DFT results

WC gives CuAgIn2S4 (space group I-4, #82) a unit-cell volume (16 atoms) of 356.8 Å³. r²SCAN gives Cu2SnSeS2 (space group Cmc21, #36) a unit-cell volume (Z = 4) of 504.0 Å³. BEEF-vdW gives TiMoPt2Al4 (space group Pmmm, #47) a unit-cell volume of 122.3 Å³ and a number of atoms in the cell of 8. GGA-PBEsol gives Fe2Co3Ni3 (space group P-4m2) a unit-cell volume (8 atoms) of 84.53 Å³. PET-MAD-S 1.6 (machine-learned potential) predicts that TiCd (space group P4/nmm, #129) has a unit-cell volume of 75.41 Å³ and a number of formula units Z of 2. PET-MAD-S 1.6 (machine-learned potential) predicts that B2 rubidium bromide has a unit-cell volume of 70.90 Å³ and a number of formula units Z of 1. PET-MAD-S 1.6 (machine-learned potential) gives Si3Ge2Sn (space group I-4m2, #119) a unit-cell volume (Z = 2) of 278.1 Å³. GGA-PBEsol predicts that MgSc4Ag (space group P4/mmm, #123) has a unit-cell volume (6 atoms) of 133.0 Å³. SevenNet-l3i5 (machine-learned potential) gives HfTa2C3 (space group I4/mmm, #139) a unit-cell volume of 140.0 Å³ and a number of formula units Z of 2. r²SCAN predicts that PuIr3B2 (space group P6/mmm, #191) has a unit-cell volume of 80.82 Å³ and a number of atoms in the cell of 6. r²SCAN predicts that Nb2FeNiSn2 (space group I-42d, #122) has a unit-cell volume (Z = 4) of 421.9 Å³ and a volume per atom of 17.58 Å³. r2SCAN+D3(BJ)-ATM predicts that Cs3Li3Bi2 (space group R-3m) has a unit-cell volume (hexagonal axes) of 978.3 Å³ and a number of atoms in the cell of 24.